| Crystal | Symmetry | Case | Theory | Remark | Magnetic moment per atom [μB/atom] |
|---|---|---|---|---|---|
| LiSrVO4 | I-4 | - | r2SCAN | - | 0.00 |
| Zn2BeO3 | Imm2 | - | r2SCAN+rVV10 | - | 0.00 |
| Ba2CoCuN | P4/mmm | on the lattice of Ba2CoAuN | r2SCAN | doubtful | 0.03 |
| MnFeF6 | R-3 | - | PBEsol | not the ground state | 0.98 |